Simulation summary

C10H6Ag2N10O6 in C2/c by r2SCAN+rVV10 => second-order elastic constant C44 5.2 GPa, second-order elastic constant C55 4.6 GPa, second-order elastic constant C66 18.2 GPa, second-order elastic constant C15 -4.4 GPa, second-order elastic constant C25 2.8 GPa, second-order elastic constant C35 1.2 GPa
SrScIr2Ga2 in P-3m1 by vdW-DF2 => average DOS within approximately ±0.2 eV of the Fermi level 0.390 states/eV per atom, polycrystalline shear modulus in the Voigt-Reuss-Hill approximation 28.03 GPa, polycrystalline Young's modulus (Hill) 74.35 GPa, elastic stiffness constant C11 136.5 GPa, elastic stiffness constant C12 74.56 GPa, elastic stiffness constant C13 40.70 GPa
Rb3Na2NpF9 in P-3m1 by r2SCAN+U => energy above the ground-state hull 52 meV per atom, volumetric mass density 4.39 g/cm3
BaZrF6 in Cmme by N12-SX => computed energy band gap 9.0 eV
Mg4SbAs7 in P1 by MS2 => ΔHf -0.3 eV/atom
EuCu(SeO3)2 in C2/c by r2SCAN => volume per atom 15 Å³ per atom
non-crystalline aluminum-hafnium-oxygen (25 at.% Al, 12.5 at.% Hf and 62.5 at.% O), Ag in an interstitial position (Ag(i)), site-averaged, EF at VBM, μ_Ag from fcc Ag by r2SCAN (remark: the same calculation in HSE06 failed its lab check; a learned potential made the glass) => ΔHf of the defect, charge state +3 -0.47 eV, ΔHf of the defect, charge state +2 -0.59 eV, ΔHf of the defect, charge state +1 -0.24 eV, ΔHf of the defect, charge state 0 3.66 eV
CaIrSiN in P4/nmm by HSE06 => computed band gap with SOC 0.00 eV
CaZrO3 in R-3, at T = 300 K by r2SCAN => ω at 50% κph accumulation 69 cm-1, ω at 90% κph accumulation 210 cm-1
MnF2 in Pa-3 by r2SCAN+U => maximum spin moment within an atomic sphere 4.30 μ_B, mean spin splitting ⟨ΔEs⟩ of the filled bands (topmost 1 eV) 0.013 eV, avg. spin splitting (CBM to CBM + 1 eV) 0.008 eV, ΔE (lowest non-altermagnetic order minus lowest altermagnetic order) 0.1 meV per magnetic atom [expt.: MnF2 (rutile, P42/mnm): ordered moment = 5 μB (for Mn)]
Ta3Al2C in P4132, dilute Bi solute by r2SCAN (remark: it replaces Al) => enthalpy of solution at saturation 2.87 eV, relaxation volume ΔV_rel 7.2 Å³ per solute atom
InTeI in P21/c, at T = 300 K by r2SCAN+rVV10 => intragrain lattice thermal conductivity along a for a grain size of 100 nm 0.35 W/m·K, single-grain lattice thermal conductivity κl (b axis, 100 nm grain) 0.68 W/m·K, c-axis lattice thermal conductivity of a single 100 nm grain 0.72 W/m·K
non-crystalline Ta0.52Lu0.29Al0.19Ox by r2SCAN with HSE06's shift (remark: a learned potential made the glass) => computed Tauc gap 4.815 eV, refractive index at a wavelength of 633 nm 2.009
CoIr4 in I4/m, (100) surface, top layer Ir, then Ir, Ir and Ir by r2SCAN => vacuum work function 5.2 eV
In2Al7 in P-31m by r2SCAN => volumetric mass density 4.245 g/cm3, mean nearest-neighbour distance 2.843 Å, unit cell dimension a 5.107 Å, c-axis lattice parameter 7.247 Å, avg. NN distance at the Al site (12 neighbors) 2.941 Å
alpha-GeTe, Sc on the Ge site (Sc(Ge)) by r2SCAN+rVV10 with HSE06 band edges (remark: further charges may be stable) => (0/+1) defect level above the top of the valence band 0.72 eV, (0/+1) defect level below the bottom of the conduction band 0.00 eV
RbK2LiCl4 in Cmcm by r2SCAN+rVV10 => Rb 4p orbital occupancy per atom 6.0, barycentre of the filled part of the Rb 4p band referenced to the valence band edge Ev -8.66 eV, K 3p orbital occupancy per atom 6.0, barycentre of the filled part of the K 3p band referenced to the valence band edge Ev -10.83 eV, Cl 3p orbital occupancy per atom 5.8, barycentre of the filled part of the Cl 3p band referenced to the valence band edge Ev -0.78 eV
Sc3Ru2Ir in P-3m1 by r2SCAN => N_3d(EF) of Sc in states/(eV·Sc atom) 0.40, N_4d(EF) of Ru in states/(eV·Ru atom) 0.36, N_5d(EF) of Ir in states/(eV·Ir atom) 0.19
NiAlSi in F-43m by r2SCAN => volumetric mass density 4.59 g/cm3, energy above the lowest-energy combination of other phases -9 meV per atom, cohesion energy 4.83 eV/atom, Fermi-level density of states 0.33 per eV per atom
CuHg2ScSe4 in I-4 by evGW@r2SCAN => computed smallest direct gap 1.193 eV
La3NiGaS7 in P63, at T = 600 K by r2SCAN => third-order force as a percentage of the second-order force for classical thermal displacements 26, 4ph percentage of the scattering rate of heat-carrying modes 8, wave-like tunneling share of κL in percent 26
Ag2TlBiI4Br2 in P1 by MACE-MPA-0+D3(BJ) (machine-learned potential) => min. optical phonon freq. at Γ (imag. as negative) 21.73 cm-1
cubic perovskite SrSiO3, -2.4% [110] uniaxial strain by rigid-ion Morse (force field) => energy relative to the unstrained structure 4.531 meV per atom, longitudinal stress in uniaxial tension (+) or compression (−) -5.947 GPa
LaCuPCl in R-3m by r2SCAN+rVV10 => La 5d orbital occupancy per atom 1.9, La 4f orbital occupancy per atom 0.2, barycentre of the filled part of the La 4f band referenced to the valence band edge Ev -2.19 eV, Cu 3d orbital occupancy per atom 9.7, barycentre of the filled part of the Cu 3d band referenced to the valence band edge Ev -2.55 eV, P 3p orbital occupancy per atom 4.0
Na2BeGeO4 in P21/c by r2SCAN => principal component of the electric field gradient at the beryllium site 0.28 ×10²¹ V/m², quadrupole asymmetry parameter for beryllium 0.89, magnitude of CQ(Be) 0.355 MHz, highest zero-field quadrupole resonance frequency of the Be nuclei 0.200 MHz, principal component of the electric field gradient at the germanium site -4.87 ×10²¹ V/m², quadrupole asymmetry parameter for germanium 0.44
La3GaO6 in Cmc21, Mg on the Ga site (Mg(Ga)) by DD-RSH-CAM (remark: further charges may be stable) => (-1/0) defect level above the top of the valence band 2.01 eV, (-1/0) defect level below the bottom of the conduction band 4.73 eV
Bi4MgTe7 in P-3m1 by r2SCAN+rVV10 => energy above the ground-state hull 4 meV per atom, cohesion energy 2.85 eV/atom, volumetric mass density 7.22 g/cm3, formation energy per atom including spin-orbit coupling -0.323 eV/atom
BaRhAuSb2 in P4/nmm by r2SCAN+rVV10 => volumetric mass density 9.31 g/cm3
K3Ag2CeBr9 in P-3m1 by r2SCAN+rVV10 => energy above the ground-state hull 75 meV per atom, cohesion energy 3.24 eV/atom, volumetric mass density 3.87 g/cm3
Ni2WSe4 in I-42m by r2SCAN+rVV10 => volume per atom 23 Å³ per atom
Bi3SeS3 in P21/m, (10-1) surface, top layer a half layer of Bi, then SeS2 by r2SCAN+rVV10 => surface energy 0.1 J/m^2
Rh2S3 in Pbcn by r2SCAN => low-frequency dielectric constant 22